DFT results

Compound & Symmetry & Method & Result \\
\hline
Ga$_{2}$CaSr$_{2}$Ge$_{2}$ & Immm, orthorhombic & r²SCAN & magnitude of the Ca quadrupole coupling constant 1.26 MHz; max. NQR freq. (Ca) 0.267 MHz; principal EFG component V$_{zz}$ at the Ga site -3.87 ×10²¹ V/m²; asymmetry parameter of the electric field gradient at Ga 0.45; magnitude of the Ga quadrupole coupling constant 16.0 MHz; max. NQR freq. (Ga) 8.27 MHz \\
Cs3YSb2 & Ibam & r2SCAN+rVV10 & E$_{hull}$ 20 meV/atom; cohesive energy 2.88 eV atom⁻¹; mass per unit volume 4.10 g/cc; ΔE$_{f}$ with SOC -0.835 eV atom⁻¹ \\